DFT results

Task: estimate the DFT-r2SCAN result for La2NbAg [P4/nmm].
Answer: cell volume V 2047 Å³ and number of atoms in the cell 72